Calculated properties

Q: What does PBE0 give for an Y–Sr defect pair (Y_Hf–Sr_Hf) in hafnium oxide (space group Pca2_1)?
A: The (0/-1) defect level above the top of the valence band is 1.28 eV and the (-1/-3) defect level above the top of the valence band is 1.82 eV.

Q: What does r2SCAN+rVV10 give for Fr2PaAt6 (space group Fm-3m)?
A: The mean Bader effective charge Q_B of Fr is 0.83 e, the mean Bader effective charge Q_B of Pa is 1.96 e and the mean Bader effective charge Q_B of At is -0.60 e.

Q: What does r²SCAN give for Pd5Ni (space group P4/mmm)?
A: The D(E) averaged from about 0.2 eV below to about 0.2 eV above E_F is 1.106 states/eV per atom, the spin polarization near the Fermi level is -63.41 % and the largest single-site spin moment (m_max) is 1.095 μB.

Task: estimate the r²SCAN result for kuksite (Pb3Zn3(TeO6)(PO4)2).
Answer: elastic modulus c11 123 GPa, elastic modulus c12 57.3 GPa, elastic modulus c13 67.9 GPa, elastic modulus c33 148 GPa, elastic modulus c44 34.2 GPa and elastic modulus c14 -1.9 GPa

Q: What does r2SCAN+rVV10 give for K3AsS4 (space group Pnma)?
A: The hydrostatic pressure coefficient of the energy gap is 39.3 meV/GPa, the calculated V(dE_g/dV) is -0.81 eV, the calculated volume deformation potential of the minimum direct band gap is -0.81 eV and the B is 20.6 GPa.

Task: estimate the r²SCAN result for NaPTeO5 (space group P-1).
Answer: Pugh's ratio B/G 1.52, longitudinal wave speed c_L 4.26 km s⁻¹, transverse elastic wave velocity v_t 2.52 km s⁻¹, mean sound velocity v_m 2.79 km s⁻¹, T_Debye 351 K and minimum lattice thermal conductivity κ_min 0.92 W/m-K

Task: estimate the r²SCAN result for the interchange of one Sn atom and one Ti atom in Ti9SnO20 (space group C2/m) (charge: 0).
Answer: site-exchange energy for two neighboring atoms -0.07 eV

Q: What does r2SCAN + spin-orbit coupling give for holes in the valence band of C7H7CaNO6 (space group C2/c) (remark: The holes are so heavy that they may hop rather than move in bands, which the calculation assumes)?
A: The Seebeck coefficient S at room temperature and doping concentration 1e+18 cm⁻³ is 737 μV K⁻¹, the Seebeck coefficient S at room temperature and doping concentration 1e+19 cm⁻³ is 539 μV K⁻¹, the Seebeck coefficient S at room temperature and doping concentration 1e+20 cm⁻³ is 340 μV K⁻¹ and the Seebeck coefficient S at room temperature and doping concentration 1e+21 cm⁻³ is 142 μV K⁻¹.

Q: What does r²SCAN give for Sc2FeC2 (space group C2/m)?
A: The total magnetic moment per atom is 0.00 μB per atom.

Q: What does r2SCAN+rVV10 give for BaHfCl6 (space group C2/c)?
A: The electric field gradient V_zz at Ba is 5.61 ×10²¹ V/m², the (V_xx − V_yy)/V_zz at the Ba site is 0.09, the Ba quadrupolar coupling constant C_Q (absolute value) is 32.0 MHz, the highest-frequency Ba NQR line is 16.0 MHz, the electric field gradient V_zz at Hf is -8.88 ×10²¹ V/m² and the (V_xx − V_yy)/V_zz at the Hf site is 0.22.

Task: estimate the r2SCAN+rVV10 shifted to the HSE06 gap result for CsIn2Sn2Br7 (space group Imm2).
Answer: refractive index n (λ → ∞) 2.38, ion-clamped dielectric constant 5.65, RI at 589 nm 2.90, long-wavelength refractive-index anisotropy 0.149, birefringence Δn at 589 nm 0.191 and lowest photon energy with direct absorption coefficient α_dir ≥ 1 μm⁻¹ 1.84 eV

Task: estimate the r²SCAN result for Be2CdHgTe4 (space group I-4) (remark: without LO-TO splitting).
Answer: highest phonon wavenumber at q = 0 (without LO–TO splitting) 446 cm-1

Task: estimate the r²SCAN result for Ce4CNCl2 (space group P2/m).
Answer: volume per atom 21.2 Å³/atom

Q: What does r²SCAN give for LuY15O24 (space group C2) (for T = 600 K)?
A: The median heat-carrier MFP is 59 nm, the median speed of heat-carrying phonons is 3.3 km s⁻¹ and the median lifetime of the phonons responsible for heat conduction is 13 ps.

Q: What does r2SCAN + spin-orbit coupling give for electron carriers in Na2ZnGe (space group Cmcm) (remark: The undoped crystal's own electrons and holes change the coefficient by 10 μV/K or more up to 10²⁰ per cm³ at 300 K, up to 10²⁰ at 600 K and up to 10²⁰ at 900 K, and the second set's often at heavier doping and lower temperature too. Those values hang on the overlap, and on giving electrons and holes the same relaxation time. r2SCAN can close a real gap. HSE06 gives these bands no gap)?
A: The (S²σ/τ)_max at T = 900 K subject to abs(S) ≥ 100 μV/K is 34 ×10¹⁰ W/(m K² s).

Q: What does r²SCAN give for BaAuGa (space group P2_13)?
A: The free-carrier plasma frequency is 1.9 eV, the rms electron speed at E_F is 0.42 ×10⁶ m/s, the logarithmic average phonon frequency ω_log is 8.6 meV, the α²F(ω)/ω-weighted RMS phonon energy is 12 meV, the electron-phonon coupling constant λ times mean square phonon energy is 25 meV² and the phonon energy ħω where cumulative λ(ω) reaches λ/2 is 9.2 meV.

Task: estimate the HSE06 result for Li2CeYF8 (space group I-4).
Answer: max. abs. magnetic moment per Ce atom (within atomic spheres) 0.94 μB

Task: estimate the r2SCAN and r2SCAN+rVV10 result for CaAu2F12 (space group P-4m2).
Answer: highest frozen-ion linear electro-optic coefficient 0.32 pm/V

Task: estimate the r2SCAN + spin-orbit coupling result for Zn2SnTe4 (space group P-42m) (remark: The undoped crystal's own electrons and holes change the coefficient by 10 μV/K or more up to 10¹⁹ per cm³ at 300 K, up to 10²⁰ at 600 K and up to 10²⁰ at 900 K, and the second set's often at heavier doping and lower temperature too. Those values, of which some even have their sign reversed, hang on the gap, and on giving electrons and holes the same relaxation time. r2SCAN usually makes a gap too narrow. HSE06 gives these bands a gap of 0.19 eV).
Answer: undoped electrical conductivity over relaxation time at room temperature 0.59 ×10¹⁸ per Ω m s, undoped electrical conductivity over relaxation time at 600 K 2.4 ×10¹⁸ per Ω m s and undoped electrical conductivity over relaxation time at 900 K 5.0 ×10¹⁸ per Ω m s

Task: estimate the r²SCAN result for NbPd9Ga2 (space group P4/mmm).
Answer: Nb 4d partial density of states at the Fermi level per eV per Nb atom 0.49, Pd 4d partial density of states at the Fermi level per eV per Pd atom 0.34, Ga 4s partial density of states at the Fermi level per eV per Ga atom 0.059 and Ga 4p partial density of states at the Fermi level per eV per Ga atom 0.11

Q: What does r2SCAN + spin-orbit coupling give for Cs2SrNb2O7 (space group C2/m)?
A: The hole-band spin splitting is 0.00 meV, the valence-band spin-splitting strength α_v is 0.00 eV Å, the energy separation of the spin-split conduction bands is 0.00 meV and the spin-splitting coefficient α_CB is 0.00 eV Å.

Q: What does r2SCAN+rVV10 give for K4SnS4 (space group P42/nmc)?
A: The electric field gradient V_zz at K is -1.43 ×10²¹ V/m², the (V_xx − V_yy)/V_zz at the K site is 0.78, the K quadrupolar coupling constant C_Q (absolute value) is 2.09 MHz, the highest-frequency K NQR line is 1.14 MHz, the electric field gradient V_zz at Sn is -0.46 ×10²¹ V/m² and the (V_xx − V_yy)/V_zz at the Sn site is 0.00.

Task: estimate the r2SCAN+rVV10 result for BiInSe2 (space group R3m).
Answer: Bi phonon band center 71 cm-1, In phonon band center 59 cm-1 and Se phonon band center 110 cm-1

Q: What does HSE06 give for NaAlSnSe4 (space group I-4)?
A: The calculated band gap E_g is 3.11 eV.

Task: estimate the r²SCAN result for SrCaPdSi3 (space group Fmmm).
Answer: interband imaginary permittivity ε″ at 3 eV 10 and interband imaginary permittivity ε″ at 5 eV 6.1

Q: What does r²SCAN give for Zr2PdAu (space group P4/mmm)?
A: The electric field gradient V_zz at Zr is 2.15 ×10²¹ V/m², the Zr quadrupolar coupling constant C_Q (absolute value) is 9.16 MHz, the highest-frequency Zr NQR line is 2.71 MHz, the electric field gradient V_zz at Pd is -1.36 ×10²¹ V/m² and the (V_xx − V_yy)/V_zz at the Pd site is 0.00.

Q: What does r²SCAN give for YTh5N4 (space group P-3m1)?
A: The site magnetic moment (max.) is 0.24 μB, the spontaneous magnetization is 0.00 T, the magnitude of the spin polarization at the Fermi level is 0.00 % and the FM stabilisation energy against the most favourable competing order is -26 meV per magnetic atom.

Q: What does r2SCAN+rVV10 give for Pm-3m SrHg(100) on Pbcn CaB2O4(101) (remark: this method failed a lab check: work of separation)?
A: The work of separation W_sep is 0.65 J m⁻².

Q: What does r²SCAN give for BaRh4Sb2O12 (space group I4/m)?
A: The mean Bader effective charge Q_B of Ba is 1.71 e, the mean Bader effective charge Q_B of Rh is 1.41 e, the mean Bader effective charge Q_B of Sb is 2.96 e and the mean Bader effective charge Q_B of O is -1.10 e.

Task: estimate the r2SCAN+U result for Sr2CrUO6 (space group P2_1/c).
Answer: calculated min. direct gap 2.54 eV and bandgap calculated with spin–orbit coupling (SOC) 2.30 eV

Q: What does r²SCAN give for ScZr2Al2 (space group P4/mbm)?
A: The scandium 3d occupation number per atom is 1.6, the centre of gravity of the occupied Sc 3d states with respect to the Fermi energy is -0.94 eV, the zirconium 4d occupation number per atom is 3.2, the centre of gravity of the occupied Zr 4d states with respect to the Fermi energy is -1.36 eV, the aluminum 3p occupation number per atom is 2.4 and the centre of gravity of the occupied Al 3p states with respect to the Fermi energy is -2.05 eV.

Task: estimate the r2SCAN shifted to the HSE06 gap result for YOF (space group Pnma).
Answer: refractive index n (λ → ∞) 1.75, ion-clamped dielectric constant 3.06, RI at 589 nm 1.77, long-wavelength refractive-index anisotropy 0.073, birefringence Δn at 589 nm 0.078 and Abbe value 58
When YOF (orthorhombic) is measured, the refractive index is 1.76 (at 589 nm).